Crystal, Space group, Functional, Remark, Result
MoZrCN, "R3m, no. 160", PET-OMAD-S (machine-learned potential), -, cell volume V (hexagonal axes) 132.3 Å³; number of formula units Z 3
SeOF2, P1, LDA, -, cell volume V (Z = 1) 55.47 Å³; volume per atom 13.87 Å³
NiB (nickel monoboride), "Pm-3m, no. 221", PET-OMat-S (machine-learned potential), -, cell volume V (Z = 1) 15.87 Å³; volume per atom 7.937 Å³
Hf3Mn2In, Cmmm, r2SCAN+rVV10, "doubtful: a missing or small moment may come from starting with too little spin, or none", unit cell volume (12 atoms) 208.4 Å³; volume per atom 17.37 Å³
CuAu-ordered Ga0.5In0.5P, -, GFN1-xTB (tight binding), -, unit cell volume (4 atoms) 96.24 Å³
GaFeHf4, "P4/mcc, no. 124", PBEsol, -, volume of the conventional unit cell 222.0 Å³; number of formula units Z 2
ordered PbS0.25Te0.75, "R-3m, no. 166", r2SCAN, -, conventional cell volume (hexagonal axes) 782.9 Å³; number of atoms in the cell 24
Ag2RhIrCa4N2, "I4/mmm, no. 139", SOGGA11, -, cell volume 403.6 Å³; number of atoms in the cell 20
MgRu3Os3Al2Si7, P-1, r2SCAN+rVV10, -, unit cell volume 448.6 Å³; number of formula units Z 2
HgLiAs, "F-43m, no. 216", PBEsol+D3, -, volume of the conventional unit cell (12 atoms) 241.4 Å³; volume per atom 20.12 Å³
GaCsS2-mC16, "C2/c, no. 15", r2SCAN, -, unit cell volume (16 atoms) 505.3 Å³
BeK2S2, "Ibam, no. 72", r2SCAN, -, unit cell volume (20 atoms) 470.4 Å³; volume per atom 23.52 Å³
ThCuTlSe3, "Cmcm, no. 63", HSE06, -, unit cell volume 673.4 Å³; number of atoms in the cell 24
FeBe5, "F-43m, no. 216", LDA, -, unit cell volume 188.2 Å³; number of atoms in the cell 24
In4P2AsSb, I-4, PBEsol, -, volume of the conventional unit cell (16 atoms) 451.2 Å³; volume per atom 28.20 Å³
ZrIrCoAl, F-43m, vdW-DF2, -, conventional cell volume (16 atoms) 258.7 Å³